First-principles data

Calculations on Al2LuLaO6 [No. 123] (at a pressure of 12 GPa) with PBEsol (remark: doubtful) yield a mh* (harmonic average over directions) of 0.842 m₀. Calculations on Pb3CoMn2 [No. 65] with WC yield a magnetic moment per atom of 1.01 μB/atom. Calculations on Cs15SrTa8I48 [C2] with r²SCAN+rVV10 (remark: the magnetic order is undecided) yield a max. atomic moment of 0.94 μB, a magnetic polarization J of 0.03 T, a modulus of the electron spin polarization P(EF) of 100 % and a lowest energy among non-FM spin configurations, referenced to FM of 2 meV per magnetic atom. Calculations on Li8Bi2Te [I4/mmm] with r²SCAN yield a rigidity modulus of 23 GPa and a modulus of elasticity of 54 GPa. Calculations on RhSc8 [No. 139] with r²SCAN yield a spectral width of the hyperbolic regime of 0.00 eV and an average interband ε₂ between 800 and 2500 nm of 36. Calculations on Bi2Ag4Sr [No. 166] with r²SCAN yield a DOS at the Fermi level (SOC included) of 0.18 per eV per atom. With r²SCAN, we obtain for InPtNb6 [No. 200] a Nb–Nb nearest-neighbor distance of 2.53 Å, a shortest Nb–Pt bond length of 2.91 Å and a shortest Nb–In bond length of 2.95 Å. Calculations on YLa3S4 [No. 65] with MS-B86bl yield a density of states within about 0.2 eV of the Fermi energy of 0.505 states/eV per atom. With r²SCAN, we obtain for Li3MgCO7P [No. 4] a Vzz at the P nucleus of -1.04 ×10²¹ V/m² and a quadrupole asymmetry parameter for phosphorus of 0.84. With HSE06, we obtain for Ni3Li2F8 [No. 12] a theoretical VBM–CBM gap of 6.06 eV. With HSE06 + SOC, we obtain for positive charge carriers (holes) in ZrP2O7 (zirconium diphosphate) [No. 205] (remark: The holes are so heavy that they may hop rather than move in bands, which the calculation assumes) a Seebeck coefficient (1e+18 cm⁻³ doping, 900 K) of 859 μV/K, a Seebeck coefficient (1e+19 cm⁻³ doping, 900 K) of 660 μV/K, a Seebeck coefficient (1e+20 cm⁻³ doping, 900 K) of 462 μV/K and a Seebeck coefficient (1e+21 cm⁻³ doping, 900 K) of 265 μV/K. Calculations on positive charge carriers (holes) in Mg2BaGe2 [No. 139] with r²SCAN + SOC (remark: The undoped crystal's own electrons and holes change the coefficient by 10 μV/K or more up to 10²⁰ per cm³ at 300 K, up to 10²¹ at 600 K and up to 10²¹ at 900 K, and the second set's often at heavier doping and lower temperature too. Those values, of which some even have their sign reversed, hang on the overlap, and on giving electrons and holes the same relaxation time. r2SCAN can close a real gap. HSE06 gives these bands no gap) yield a Seebeck coefficient (1e+18 cm⁻³ doping, 900 K) of -26 μV/K, a Seebeck coefficient (1e+19 cm⁻³ doping, 900 K) of -26 μV/K, a Seebeck coefficient (1e+20 cm⁻³ doping, 900 K) of -21 μV/K and a Seebeck coefficient (1e+21 cm⁻³ doping, 900 K) of 21 μV/K. With LDA, we obtain for Ag2Ti [No. 129] a lowest optical phonon frequency at Γ (imaginary shown as negative) of 78.17 1/cm. With r²SCAN with HSE06 band edges, we obtain for an O interstitial in Sr2NO6H3 [No. 189] a zero-phonon line energy E_ZPL for capture of a hole by the defect with charge -2 of 3.12 eV, a lattice relaxation energy for hole capture by the -2 charge state of 1.05 eV, an average phonon energy ⟨ħω⟩ for hole trapping at a defect of charge -2 of 110 meV, a lower bound on the electron–phonon coupling strength (Huang–Rhys S) for hole capture at defect charge -2 of 9.5, a classical nonradiative hole-trapping barrier (defect charge -2 before capture) of 1.03 eV and a peak photon energy emitted if hole capture by the -2 charge state is radiative of 2.08 eV. With r²SCAN, we obtain for Ga3Au4Ba2Si [No. 115] a reflectivity (450 nm) of 60 %, a reflectivity (550 nm) of 65 %, a reflectivity (633 nm) of 62 % and a reflectivity (650 nm) of 61 %. With r²SCAN, we obtain for GaZnAg3 [No. 12] an ε1 at 633 nm of -16 and an imaginary part of the dielectric constant at a wavelength of 633 nm of 23.